O4Sc2Y (#63); r2SCAN; coherence length without defects in r2SCAN: 2474 nm; London penetration depth without defects in r2SCAN: 81 nm; product of λ and the phonons' mean square energy in r2SCAN: 568 meV²; logarithmic mean energy of the phonons that couple in r2SCAN: 31.8 meV